When C8H11BO4 in P-1 is calculated with r2SCAN+rVV10, the E_form is -0.5 eV atom⁻¹.

We ran r2SCAN+rVV10 on C24H18BrCo2KO8 in P-1 and found that its elastic shear modulus is 7.9 GPa, its elastic modulus is 20.6 GPa, its Poisson's ratio is 0.31, its D_calc is 2.05 g/cm^3, its hydrostatic bulk modulus is 17.2 GPa and its AU is 3.5.

We ran r2SCAN+U on the (310) surface of Li3TiF6 in C2/c (ending in Li over Li2F3, 3 F, Li and LiF2, from the bulk band edges) and found that its surface electron affinity χ is 2.7 eV.

We ran r2SCAN+rVV10 on C4H10Co2Cs2O12P4 in P2_1/c and found that its antiferromagnetic transition temperature is 4.2 K, its magnetic transition temperature (MFA) is 18 K and its paramagnetic Curie–Weiss temperature is -18 K.

We ran r2SCAN+rVV10 on IrNaH2Cl8 in C2/m and found that its antiferromagnetic transition temperature is 58 K, its magnetic transition temperature (MFA) is 140 K, its paramagnetic Curie–Weiss temperature is -150 K, its bandwidth of the spin-wave dispersion is 37 meV and its maximum magnon propagation speed is 27 km/s.

When RuAl (110)/single-layer α-In2Se3 (tetrahedral In down) is calculated with r2SCAN+rVV10 with HSE06 band edges (remark: the sheet didn't stay whole; this method failed a lab check: a barrier's change between two contacts, against spectra), the n-type barrier height is 0.132 eV and the p-type barrier height is 1.405 eV.

We ran r2SCAN + SOC on conduction electrons in CrMg2SrN4 in Pmn2_1 and found that its Seebeck coefficient S at T = 900 K and doping concentration 1e+18 cm⁻³ is -838 uV/K, its Seebeck coefficient S at T = 900 K and doping concentration 1e+19 cm⁻³ is -640 uV/K, its Seebeck coefficient S at T = 900 K and doping concentration 1e+20 cm⁻³ is -441 uV/K and its Seebeck coefficient S at T = 900 K and doping concentration 1e+21 cm⁻³ is -244 uV/K.

We ran r2SCAN+rVV10 on the tetragonal HfO2 (001)/rhombohedral GaF3 (01-12) interface and found that its work of interfacial separation is 1.98 J/m², its shortest film–substrate distance is 1.93 Å and its interface dipole barrier is -2.17 eV.

When PuKBr4 in C2/m is calculated with r2SCAN+rVV10, the mdh* is 21 m0, the effective density of states for holes at room temperature is 2.5e+21 per cm³, the ΔE to next VB (same spin) is 0.02 eV and the magnitude of the VBM offset between spin channels is 1.50 eV.

We ran DFT (r2SCAN) on Cu2MgSr in P6_3/mmc and found that its E_form is 0.0 eV atom⁻¹.

We ran r2SCAN+rVV10 on Ti2Te3 in P-1 and found that its volume is 25 Å³ per atom.

When xenotime-type LuAsO4 is calculated with DFT (r2SCAN), the static dielectric constant κ is 9.

We ran r2SCAN+rVV10 on PtPdTe3 in R-3m and found that its Pd 4d projected DOS at the Fermi level (states/eV per Pd atom) is 0.25, its Pt 5d projected DOS at the Fermi level (states/eV per Pt atom) is 0.13, its Te 5s projected DOS at the Fermi level (states/eV per Te atom) is 0.020 and its Te 5p projected DOS at the Fermi level (states/eV per Te atom) is 0.34.

When Co3PtSr2 in R-3m is calculated with DFT-PBEsol, the elastic stiffness coefficient c13 is 65.95 GPa, the elastic stiffness coefficient c33 is 137.6 GPa, the elastic stiffness coefficient c44 is 34.98 GPa, the maximum atom-resolved spin moment is 1.461 μ_B, the Poisson's ratio from the Hill-averaged bulk and shear moduli is 0.336 and the aggregate compressional wave velocity VP is 3.997 km/s.

When L21 SnTiRu2 is calculated with hybrid DFT (HSE06), the calculated band gap Eg is 0.7 eV.

We ran DFT (r2SCAN) on Hf3Sc in P6_3/mmc and found that its abs(CQ) for Hf is 939 MHz and its highest Hf NQR frequency is 194 MHz.